First-principles data

With DFT-r2SCAN, we obtain for BiIrO4 (C2/c) a mean phonon frequency ⟨ω⟩ for Bi atoms of 103 cm^-1, a mean phonon frequency ⟨ω⟩ for Ir atoms of 198 cm^-1 and a mean phonon frequency ⟨ω⟩ for O atoms of 432 cm^-1.